DFT results

Ag3Ba2Ge4In (space group P-4m2, #115) / r2SCAN / states at the Fermi level: 0.35 per eV per atom
CdO4Sc2 (space group Fd-3m, #227), under 4 GPa pressure / r2SCAN / bulk modulus: 173 GPa